Calculated properties

## orthorhombic MgCd2MnTe4 (Pmm2, no. 25)
r2SCAN results
highest magnetic moment on any atom: 4.40 μ_B
magnetic polarization J: 0.00 T
lowest energy among non-FM spin configurations, referenced to FM: -25 meV per magnetic atom

## monoclinic Rb2Cr3Te6 (C2/m, no. 12)
r2SCAN results
remark: the magnetic order is undecided
highest magnetic moment on any atom: 3.15 μ_B
magnetic polarization J: 0.27 T
modulus of the electron spin polarization P(E_F): 36 %
lowest energy among non-FM spin configurations, referenced to FM: 0.0 meV per magnetic atom

## triclinic Cu2PtRuO5 (P-1, no. 2)
r2SCAN+U results
highest magnetic moment on any atom: 1.10 μ_B
magnetic polarization J: 0.00 T
lowest energy among non-FM spin configurations, referenced to FM: -67 meV per magnetic atom

## SrV2H6 (P6/mmm)
r2SCAN results
highest magnetic moment on any atom: 1.32 μ_B
magnetic polarization J: 0.00 T
lowest energy among non-FM spin configurations, referenced to FM: -214 meV per magnetic atom